compound	symmetry	case	functional	remark	result
MnTe2	Cmce	(001) plane strained biaxially by +1.6%, remaining dimensions unchanged	LDA	-	magnetic moment 0.78 Bohr magnetons per atom
Na2BeGeSe3S	P1	+0.75% biaxial strain in the (001) plane	r2SCAN	without LO-TO splitting	top zone-centre optical mode 521 cm^-1
KAc2TaO6	C2/m	-	r2SCAN	-	volume per atom 17.0 Å³ per atom
LaAg4Au	F-43m	-	r2SCAN	-	occupation n_5d per La atom 2.5; occupied La 5d band center relative to the Fermi level -2.51 eV; occupation n_4f per La atom 0.2; occupied La 4f band center relative to the Fermi level -2.56 eV; occupation n_4d per Ag atom 9.8; occupied Ag 4d band center relative to the Fermi level -5.06 eV
Mg4ZnCdS6	C2/m	-	PBEsol	-	lowest optical phonon frequency at Γ (imaginary shown as negative) 70.80 cm^-1; mean high-frequency relative permittivity 6.608; polarization-averaged long-wavelength refractive index 2.571
Ti4GeC2Bi	P-6m2	-	r2SCAN	-	occupation n_3d per Ti atom 2.9; occupied Ti 3d band center relative to the Fermi level -2.61 eV; occupation n_4s per Ge atom 1.5; occupied Ge 4s band center relative to the Fermi level -8.61 eV; occupation n_4p per Ge atom 2.9; occupied Ge 4p band center relative to the Fermi level -2.92 eV
cubic GaAs	-	N-Mg pair (NAs–MgGa)	r2SCAN	-	binding energy of the complex (Mg_{Ga}^- + N_{As}^0 → (Mg_{Ga}-N_{As})^-, isolated defects minus complex) 0.84 eV
Rh2Ge on GaAs(110)	-	-	r2SCAN	-	specific interface energy γi 0.62 J/m²
Y3Cu2Ag4	C2/m	-	r2SCAN	-	L* 85; CIE a* -2; b* 22; CIELAB chroma 22
La4CoIr3Ge4	I-42m	-	PET-OMat-S (machine-learned potential)	-	bulk elastic modulus 56 GPa
Li2SnSiS4	Cm	-	r2SCAN	-	enthalpy of formation -1.01 eV/atom
ScNbSi2O8	I-4m2	-	r2SCAN	without LO-TO splitting	top zone-centre optical mode 1046 cm^-1
Rb9Au3O2	P-3m1	-	r2SCAN	-	imaginary dielectric function ε2 (interband only) at 0.5 eV 10; imaginary dielectric function ε2 (interband only) at 0.75 eV 4.3; imaginary dielectric function ε2 (interband only) at 1 eV 2.7; imaginary dielectric function ε2 (interband only) at 1.25 eV 1.5; imaginary dielectric function ε2 (interband only) at 1.5 eV 1.1; imaginary dielectric function ε2 (interband only) at 2 eV 1.1
NpNTe	P4/nmm	-	HSE06	-	calculated energy band gap 0.00 eV
LaOS	Cmce	temperature: 300	Boltzmann equation in PET-MAD, on a structure that the potential relaxed and DFT didn't	-	relative coherence contribution to the lattice thermal conductivity at 300 K (BTE, machine-learned potential) 2.90 %; four-phonon scattering fraction for heat-carrying phonons at 300 K (BTE, MLIP) 6.0 %; phonon MFP at 50% of cumulative κL at 300 K from the Boltzmann transport equation with an MLIP 54.1 nm; MLIP lattice thermal conductivity in the a direction at 300 K from the phonon BTE 5.10 W/m·K; bb component of the lattice thermal conductivity tensor at 300 K (BTE with MLIP force constants) 8.34 W/m·K; phonon thermal conductivity along the c axis at 300 K from the BTE with an ML potential 8.53 W/m·K
Pt2P2HS2Cl	Pc	(210) slab	r2SCAN	-	surface energy σ 0.61 J/m²